Calculated properties

With r2SCAN meta-GGA, we obtain for Cd replacing Ga in GaNTi2 in No. 194 (1 in every 8 substituted) a cell parameter a of 3.006 Å, a cell parameter along the c axis of 13.36 Å, a ⟨d_NN⟩ (dopant site, 12-fold coordination) of 2.923 Å and a volumetric strain based on volume per atom of 1.310 %.

With r2SCAN+rVV10, we obtain for K2UOS3 in Immm a n(K 3p) per atom summed over filled states of 6.0, a K 3p-band center vs. VBM (occupied states) of -12.73 eV, a n(U 6d) per atom summed over filled states of 2.5, a U 6d-band center vs. VBM (occupied states) of -4.16 eV, a n(U 5f) per atom summed over filled states of 2.7 and a U 5f-band center vs. VBM (occupied states) of -1.78 eV.

Calculations on a (101)-oriented CuIr2O6 surface in No. 136 (outermost layer Cu, subsurface O and, on the other side, outermost layer O, subsurface O and Ir) with r2SCAN meta-GGA yield an averaged surface energy E_surf of 1.65 J/m2 and an average of the principal surface stresses (mean of both faces, tension positive) of 0.0 N/m.

Calculations on Ac2PaRbS6 in No. 146 with r2SCAN+rVV10 shifted to the HSE06 gap yield a direct absorption onset at α = 1 μm⁻¹ of 3.56 eV, a theoretical E_onset − E_g of 0.25 eV, a direct absorption onset at α = 10 μm⁻¹ of 3.66 eV, a direct contribution to the absorption coefficient at 589 nm of 0.00 per μm and an ideal solar cell efficiency for a 0.5 μm thick absorber with direct absorption only of 1.3 %.

Calculations on a RbPrSe2(0001)/InP(111)A junction, lattice match 2 with r2SCAN+rVV10 with HSE06 band edges (remark: 4f levels left out) yield a valence band offset of RbPrSe2 with respect to InP of 1.20 eV and a conduction band offset of RbPrSe2 with respect to InP of 2.33 eV.

Calculations on Sn replacing Bi in BiMg2O6P in No. 62 with r2SCAN with HSE06 band edges yield a full width at half maximum of the emission band at 300 K for electron capture at charge 0 of 0.68 eV.

Calculations on Ag9Zn in No. 47 with MGGAC (remark: doubtful: the k-mesh, or the interpolation on it, may be too coarse) yield an electronic density of states near the Fermi level (within about 0.2 eV) of 0.272 states/eV per atom.

With r2SCAN meta-GGA, we obtain for the Ge(001)–YCu2 interface an interfacial energy of -0.92 J/m2.

With HSE06 hybrid DFT, we obtain for interstitial Mn in w-aluminum nitride a (1−/0) CTL above the VBM of 5.21 eV and a (1−/0) CTL below the CBM of 0.39 eV.

Calculations on electrons as charge carriers in BaF5ISn2 in No. 51 with r2SCAN + SOC yield a Seebeck coefficient at 600 K and a carrier concentration of 1e+18 cm⁻³ of -538 μV K⁻¹, a Seebeck coefficient at 600 K and a carrier concentration of 1e+19 cm⁻³ of -344 μV K⁻¹, a Seebeck coefficient at 600 K and a carrier concentration of 1e+20 cm⁻³ of -184 μV K⁻¹ and a Seebeck coefficient at 600 K and a carrier concentration of 1e+21 cm⁻³ of -106 μV K⁻¹.

Calculations on AsCa2Ge4P3 in No. 6 ([010], [001] shear strain component = +2.25%) with rVV10 yield a lowest zone-center optical phonon frequency (negative if imaginary) of 66.55 1/cm.

Calculations on AlH6K2Li in No. 166 with r2SCAN meta-GGA yield a one-dimensional r.m.s. amplitude of vibration of potassium atoms at 298 K of 0.124 Å, a one-dimensional r.m.s. amplitude of vibration of lithium atoms at 298 K of 0.135 Å, a one-dimensional r.m.s. amplitude of vibration of aluminum atoms at 298 K of 0.096 Å and a one-dimensional r.m.s. amplitude of vibration of hydrogen atoms at 298 K of 0.164 Å.